Computed values

* TaMnNi3Rh3 (space group Amm2): r2SCAN meta-GGA unit cell volume 208.7 Å³, number of formula units Z 2, volume per atom 13.04 Å³